Task: estimate the r2SCAN meta-GGA result for SrHg2Ga2 (No. 129) (+2% equibiaxial strain in (110), other strain components zero) (remark: doubtful).
Answer: DOS within ~0.2 eV of E_F 0.335 states/eV per atom

Q: What does r2SCAN meta-GGA give for YRhSn (No. 62)?
A: The absorptive part ε_2 of the interband dielectric function averaged from 800 to 2500 nm is 32.

Q: What does r2SCAN meta-GGA give for Mg6Pd5As (No. 71)?
A: The unscreened plasma frequency is 4.53 eV, the rms electron group velocity at E_F is 6.53 ×10⁵ m/s, the ρ_0λ product is 16.5 ×10⁻¹⁶ Ω m², the plasma frequency along the direction where it is lowest is 4.22 eV, the Drude plasma energy (maximum over directions) is 4.96 eV and the resistivity–mean free path product along the best axis is 14.3 ×10⁻¹⁶ Ω m².

Q: What does r2SCAN meta-GGA give for CaGe2Bi2 (No. 147)?
A: The calculated energy gap is 0.0 eV.

Q: What does the RPA on formation and cohesion (on r2SCAN's orbitals) give for BeZnSi2P4 (I-4)?
A: The E_f (RPA) is -0.44 eV atom⁻¹ and the RPA cohesive energy is 3.76 eV atom⁻¹.

Q: What does r2SCAN meta-GGA give for LaAc2V2N6 (No. 139)?
A: The γ (most stable face and termination) is 0.63 J/m2 and the Φ (lowest-energy face, lowest-energy termination) is 1.24 eV.

Q: What does r2SCAN+SOC give for TiNbMoAl (No. 99) (under +3.6% shear between [001] and [110])?
A: The DOS within ~0.2 eV of E_F is 0.466 states/eV per atom, the average Fermi velocity is 2.949 10⁵ m/s, the E(ε) − E(0) is 5.161 meV atom⁻¹ and the shearing stress (τ) is 2.690 GPa.

Task: estimate the r2SCAN+SOC result for n-type carriers in SrAu2GeSe4 (No. 23) (remark: The undoped crystal's own electrons and holes change the coefficient by 10 μV/K or more up to 10¹⁸ per cm³ at 900 K, and the second set's often at heavier doping and lower temperature too. Those values hang on the gap, and on giving electrons and holes the same relaxation time. r2SCAN usually makes a gap too narrow. HSE06 gives these bands a gap of 1.11 eV).
Answer: thermopower at room temperature for a doping level of 1e+18 cm⁻³ -411 uV/K, thermopower at room temperature for a doping level of 1e+19 cm⁻³ -223 uV/K, thermopower at room temperature for a doping level of 1e+20 cm⁻³ -87 uV/K and thermopower at room temperature for a doping level of 1e+21 cm⁻³ -47 uV/K

Q: What does r2SCAN meta-GGA give for Zr4CAs2N (No. 164)?
A: The EFG tensor eigenvalue V_zz for N is -0.25 ×10²¹ V/m², the EFG asymmetry parameter η at the N site is 0.00, the magnitude of the N quadrupole coupling constant is 0.125 MHz and the highest NQR transition frequency for N is 0.094 MHz.

Q: What does r2SCAN meta-GGA give for Pd3Ag2Zn (No. 65)?
A: The color coordinate L* is 82, the CIELAB a* (+ red, − green) is -1, the CIELAB b* is 4 and the metric chroma C*_ab is 5.

Measurements on BeSe (F-43m) find a density of 4.315 g/cm³ (sphalerite) and a cohesive energy of 725 kJ/mol (heats of formation).
Task: estimate the r2SCAN+rVV10 result for zincblende BeSe (No. 216).
Answer: density 4.28 g cm⁻³, formation energy ΔE_cp relative to the most competing phases -943 meV atom⁻¹ and cohesive energy 4.24 eV atom⁻¹

Q: What does r2SCAN+U give for Bi2NiMnO6 (No. 15)?
A: The u_rms(Bi) along a at 298 K is 0.079 Å, the RMS atomic displacement (Bi, b axis, 298 K) is 0.077 Å, the rms vibrational amplitude of bismuth in the c direction at 298 K is 0.079 Å, the u_rms(Ni) along a at 298 K is 0.066 Å, the RMS atomic displacement (Ni, b axis, 298 K) is 0.069 Å and the rms vibrational amplitude of nickel in the c direction at 298 K is 0.066 Å.

Task: estimate the SevenNet-l3i5 (machine-learned potential) result for Ga7AlP4As4 (R3m).
Answer: V/N 22 A^3/atom

Task: estimate the r2SCAN meta-GGA result for La3Zn2Ga (No. 123).
Answer: μ_0M_s 0.029 T and Fermi-level spin polarization 13 %

Task: estimate the r2SCAN meta-GGA result for Ni12P5 (I4/m).
Answer: interband imaginary permittivity ε″ at 0.5 eV 58, interband imaginary permittivity ε″ at 0.75 eV 35, interband imaginary permittivity ε″ at 1 eV 36, interband imaginary permittivity ε″ at 1.25 eV 30, interband imaginary permittivity ε″ at 1.5 eV 25 and interband imaginary permittivity ε″ at 2 eV 18

Task: estimate the HSE06 hybrid DFT result for RbBaTaS4 (Pnma).
Answer: calculated direct gap E_g^dir 3.39 eV, calculated SOC-corrected band gap 3.36 eV and calculated lowest direct bandgap including spin-orbit interaction 3.39 eV

Task: estimate the r2SCAN meta-GGA result for Ti2RuIr2GeSi (No. 24).
Answer: density 10.77 g cm⁻³ and cohesive energy 6.38 eV atom⁻¹

Q: What does r2SCAN meta-GGA give for BaRh2Zn3 (No. 191)?
A: The color coordinate L* is 73, the CIELAB a* (+ red, − green) is 6, the CIELAB b* is -3 and the metric chroma C*_ab is 6.

Task: estimate the r2SCAN with HSE06's shift result for amorphous As33S39Se28 (remark: a learned potential made the glass; this method failed a lab check: Tauc gap, between like materials).
Answer: calculated E_g (Tauc) 1.881 eV

Q: What does r2SCAN meta-GGA give for MgFeIr2 (No. 225)?
A: The polycrystalline transverse sound velocity is 2.787 km/s and the elastic Debye temperature θ_D is 384.1 K.

Q: What does r2SCAN+rVV10 give for Ga7AlSb8 (F-43m)?
A: The energy above the convex hull is 1 meV atom⁻¹, the cohesive energy is 3.17 eV atom⁻¹, the density is 5.42 g cm⁻³ and the formation enthalpy with spin-orbit coupling is -0.208 eV atom⁻¹.

Task: estimate the r2SCAN+SOC result for KLiO (No. 62).
Answer: VB spin splitting 0.00 meV, coefficient α of the SOC-induced valence-band spin splitting 0.00 eV Å, spin splitting of the conduction band 0.00 meV and CB spin-splitting coefficient α 0.00 eV Å

Task: estimate the r2SCAN+U result for Ba2AcPuO6 (No. 14).
Answer: maximum spin moment within an atomic sphere 2.80 μ_B and energy of the lowest competing magnetic order relative to the lowest altermagnetic order -1.6 meV per magnetic atom

Q: What does r2SCAN meta-GGA give for a neutral Cu vacancy in SrCu2O4 (I41/a) (Cu-rich)?
A: The energy of formation with atoms fixed at their unrelaxed positions is 5.93 eV and the change in total magnetic moment is 0.9 μ_B.